First-principles data

r2SCAN+rVV10 predicts that AgOsCl5 [C2/c] has an electron effective mass parallel to the layers of 11 m0, a m*_DOS (electrons) of 15 m0, an effective density of states in the conduction band at 300 K of 1.4e+21 cm^-3, a spacing of the two lowest conduction bands in the spin channel of the CBM of 0.00 eV, a hole effective mass of 6.5 m0 and an intralayer hole effective mass of 5.2 m0.

r²SCAN predicts that Mn4Zn5Ga2 [P2/m] has an unscreened plasma frequency of 2.93 eV, a root-mean-square Fermi velocity of 3.16 ×10⁵ m/s, a product of electrical resistivity ρ and carrier mean free path λ of 19.8 ×10⁻¹⁶ Ω m², a smallest intraband plasma frequency of 2.37 eV, a maximum plasma frequency of 3.48 eV and a ρ0λ along the best axis of 14.7 ×10⁻¹⁶ Ω m².

PBEsol+DMFT predicts that MoN2 [P63/mmc] has a calculated bandgap energy of 1.3 eV.

r2SCAN + SOC predicts that LiTl2PaSe4 [P2/m] has a valence-band spin-splitting energy of 0.00 meV, a linear spin-splitting coefficient for holes of 0.00 eV Å, a conduction-band spin splitting Δc of 0.00 meV and a conduction band spin splitting parameter αc of 0.00 eV Å.

HSE06 predicts that K2BaThS4 [P2/m] has a calculated bandgap energy of 3.2 eV.

r²SCAN gives K3YAc2O6 [C2/m] a principal EFG component Vzz at the Y site of 5.67 ×10²¹ V/m², an EFG asymmetry (Y) of 0.06, a principal EFG component Vzz at the Ac site of 47.0 ×10²¹ V/m² and an EFG asymmetry (Ac) of 0.04.

r²SCAN gives YSc(AsO4)2 [I-4m2] a mh (∥ ab) of 2.5 m0 and an effective hole mass along the crystallographic c axis of 6.1 m0.

r2SCAN with HSE06 band edges gives a P vacancy defect in Ga2SbP [I-42d] a number of unpaired electrons per defect of charge +1 of 0.00, a number of unpaired electrons per defect of charge -1 of 0.00, a number of unpaired electrons per defect of charge -2 of 1 and a number of unpaired electrons per defect of charge -3 of 0.00.

r2SCAN+rVV10 with HSE06 band edges gives a Bi vacancy defect in skippenite (Bi2TeSe2) [R-3m] (remark: further charges may be stable) a (+1/-3) level relative to the valence band maximum of 0.39 eV and a (+1/-3) level's depth below the conduction band minimum of 0.80 eV.

r2SCAN+rVV10 gives a film of cubic HfO2(110) (distorted by relaxation) on TiC(100) (remark: this method missed its lab check) an optical dielectric constant of the film along the surface normal of 4.93.

PBEsol+DMFT at 600 K with a fixed double counting predicts that Mn2CoPb [Imm2] has a relative DMFT spectral weight of the magnetic ions at the poorer gap edge (taken as 0 for no gap or a gap set by a wide band) of 0.00 % and a DMFT average long-lived local moment per Mn atom of 3.53 μ_B.

r2SCAN+U predicts that CuCoF4 [I4/mcm] has an absolute value of the nuclear quadrupole coupling constant of cobalt of 16.2 MHz, a highest-frequency Co NQR line of 3.47 MHz, a principal EFG component Vzz at the F site of -7.30 ×10²¹ V/m² and an EFG asymmetry (F) of 0.93.

r²SCAN predicts that HfIr7 [Fm-3m] (remark: metallic, and in good metals electrons carry most of the heat) has an electronic thermal conductivity κe at 300 K estimated using the Wiedemann-Franz law of 79 W/m·K, a ratio of bulk to shear moduli (K/G) of 1.61, a P-wave velocity VP of 5.35 km s⁻¹, a transverse acoustic velocity of 3.12 km s⁻¹, a mean sound velocity vm of 3.46 km s⁻¹, a ΘD of 420 K and a minimum lattice thermal conductivity of 1.1 W/m·K.

r2SCAN and r2SCAN+rVV10 gives BaAg2TiSe3S [P1] a high-frequency dielectric constant ε∞ of 7.77, an ε0 − ε∞ of 6.57, a refractive index n of 2.79, a Δn of 0.173, a reflectance in the transparent region below the gap of 0.223 and a high-frequency polarizability α∞ of 34.4 Å³ per formula unit.

r²SCAN gives RbTlCO3 [C2/m] a principal EFG component Vzz at the Rb site of 5.40 ×10²¹ V/m², an EFG asymmetry (Rb) of 0.32, an absolute value of the nuclear quadrupole coupling constant of rubidium of 17.4 MHz, a highest-frequency Rb NQR line of 8.87 MHz, a principal EFG component Vzz at the Tl site of -12.1 ×10²¹ V/m² and an EFG asymmetry (Tl) of 0.50.

r2SCAN+rVV10 predicts that AgHgCl4 [P21/c] (calculated at 300 K) has a cutoff frequency for 50% of the phonon heat transport in 100 nm grains of 43 1/cm and a cutoff frequency for 90% of the phonon heat transport in 100 nm grains of 106 1/cm.

r2SCAN+rVV10 gives Pnna BiTaO4(010) on Pnma LaFeO3(110) a separation work of 1.19 J/m2, a smallest cross-interface atomic separation of 2.29 Å and an interfacial dipole of -0.742 eV.

r²SCAN gives Ba2PtIn3 [Cm] a ⟨V_Bader⟩(Ba) of 29.3 Å³, a ⟨V_Bader⟩(Pt) of 32.5 Å³ and a ⟨V_Bader⟩(In) of 31.0 Å³.

mTASK gives ZrSn2S5Se [P3m1] a harmonic mean of the directional hole effective masses of 0.385 m0.

r2SCAN+U gives Mn7V5O16 [P21/c] a ⟨V_Bader⟩(Mn) of 10.3 Å³, a ⟨V_Bader⟩(V) of 7.9 Å³ and a ⟨V_Bader⟩(O) of 12.6 Å³.

HSE06 + SOC predicts that TaRuAs [F-43m] has a σ/τ (undoped, 900 K) of 0.0049 ×10¹⁸ per Ω m s.

r²SCAN gives Ba2SnGeO6 [R-3m] a formation energy of -2.4 eV per atom.

r²SCAN gives the (001) surface plane of Zr2Ge2PS [P4mm] (slab: large) a H adsorption energy (r2SCAN) of -0.78 eV, a S adsorption energy (r2SCAN) of -0.83 eV and a difference in adsorption energies (H minus S) at the r²SCAN level of 0.05 eV.

r²SCAN gives RbBaPaO4 [I4mm] a m*_DOS (electrons) of 29 m0, an effective density of states in the conduction band at 300 K of 3.9e+21 cm^-3, a gap to the next-higher conduction band of 0.22 eV, a hole effective mass of 4.3 m0, a density-of-states mass md* for holes of 6.1 m0 and an effective density of states in the valence band at 300 K of 3.8e+20 cm^-3.